We ran MACE-MPA-0 (machine-learned potential) on W2Ni (Cmmm, #65) and found that its lowest zone-center optical phonon frequency (negative if imaginary) is 86.70 1/cm.
We ran DFT-r2SCAN on HgBe3S2Se2 (Pmm2) (+1.6% biaxial strain in the (001) plane, other dimensions held) and found that its lowest zone-center optical phonon frequency (negative if imaginary) is 30.53 1/cm, its mean high-frequency relative permittivity is 6.255 and its n_avg (long-wavelength limit, mean over directions) is 2.501.
We ran DFT-HSE06 on ZrZnSn2 (P4/mmm) (at 1.5 GPa) and found that its lowest zone-center optical phonon frequency (negative if imaginary) is 68.77 1/cm.
When Zr3PdPt2Zn3In3 (Imm2, #44) (at 10 GPa) is calculated with DFT-PBEsol, the lowest zone-center optical phonon frequency (negative if imaginary) is 37.20 1/cm.
When CaO2 (C2/c) (+3% uniaxial strain along [010], other dimensions held) is calculated with r2SCAN+D4, the lowest zone-center optical phonon frequency (negative if imaginary) is 166.7 1/cm, the mean high-frequency relative permittivity is 3.182 and the n_avg (long-wavelength limit, mean over directions) is 1.784. Measurements on unstrained CaO2 (tetragonal, I4/mmm) find a refractive index of 1.895 (at 589 nm).
When RhPdZnGe (P4mm, #99) is calculated with DFT-PBEsol, the lowest zone-center optical phonon frequency (negative if imaginary) is 90.38 1/cm.
When RuWCN (I4_1md, #109) is calculated with PET-OMat-S (machine-learned potential), the lowest zone-center optical phonon frequency (negative if imaginary) is -127.8 1/cm.
We ran DFT-PBEsol on NaGeCl3 (R3c, #161) ((0001)-plane biaxial strain: +2.25%, cell clamped out of plane) and found that its lowest zone-center optical phonon frequency (negative if imaginary) is 44.54 1/cm, its mean high-frequency relative permittivity is 3.160, its n_avg (long-wavelength limit, mean over directions) is 1.778 and its optical anisotropy Δn (n_e − n_o) is -0.022.